First-principles data

InGa2Al (space group R-3m); mBEEF; conventional cell volume (hexagonal axes) 235.3 Å³; number of atoms in the cell 12
face-centered cubic Ni; r²SCAN; unit cell volume (4 atoms) 42.09 Å³
InF (space group P4/nmm); DFT-LDA; volume of the unit cell (Z = 2) 69.22 Å³
Ge (space group R-3m); HSE (remark: doubtful); unit cell volume (hexagonal axes) 57.16 Å³; number of atoms in the cell 3; volume per atom 19.05 Å³
Ba3CoO6 (space group C2/m); HSE; unit-cell volume 317.6 Å³; number of atoms in the cell 20; volume per atom 15.88 Å³
SrGaAlTe4 (space group P4/nbm); Hartree-Fock; cell volume 537.5 Å³; number of atoms in the cell 14; volume per atom 38.39 Å³
YTi2N3 (space group I4/mmm); PET-OMAD-S (machine-learned potential); volume of the conventional unit cell (12 atoms) 132.1 Å³; volume per atom 11.00 Å³
LiH (space group Fm-3m); GGA-PBE; volume of the unit cell 64.00 Å³; number of atoms in the cell 8
MoFe3Si2 (space group P4/mmm); HSE; volume of the unit cell 64.80 Å³; number of atoms in the cell 6
CaCu2Zn3 (space group P6/mmm); r2SCAN+rVV10; volume of the unit cell (6 atoms) 95.04 Å³; volume per atom 15.84 Å³
LiMg (space group P-6m2); PBE+D3(BJ); unit-cell volume (Z = 1) 40.54 Å³
LiHg2GaS4 (space group I-4); r2SCAN+rVV10; cell volume V (16 atoms) 357.0 Å³
TaTiW2 (space group Fm-3m); rMS-RPBEl; unit cell volume (Z = 4) 260.4 Å³
Li7BiTe2 (space group I4/mmm); r2SCANh; conventional cell volume (Z = 2) 425.0 Å³; volume per atom 21.25 Å³
CoNiGeSi (space group Pmm2); SCAN; cell volume V 46.87 Å³; number of atoms in the cell 4
ordered Zr0.5Ti0.5N (space group C2/m); r²SCAN; cell volume V 174.5 Å³; number of atoms in the cell 16
SrNa2SiTe4 (space group I-42m); PET-OMat-S (machine-learned potential); volume of the unit cell (Z = 2) 558.8 Å³; volume per atom 34.93 Å³
Tl2U2TiS6 (space group C2/m); r2SCAN+rVV10; cell volume V (22 atoms) 580.4 Å³
Cs2CrF4 (space group I4/mmm); HSE (remark: not the ground state); conventional cell volume 283.7 Å³; number of formula units Z 2
Ba3PaV2O9 (space group Cm); r2SCAN+U; unit cell volume 419.7 Å³; number of atoms in the cell 30
BaCo2As2 (space group Fmmm); HSE; cell volume V (Z = 4) 376.3 Å³
Sr2PtCuP2 (space group Amm2); r²SCAN; unit-cell volume (Z = 2) 256.6 Å³; volume per atom 21.39 Å³
MgCdSe2 (space group R3m); PET-OMAD-S+D3(BJ) (machine-learned potential); conventional cell volume (hexagonal axes) 315.2 Å³; number of formula units Z 3
HfNi2Cu3 (space group Cmmm); HSE; cell volume (Z = 2) 158.5 Å³; volume per atom 13.21 Å³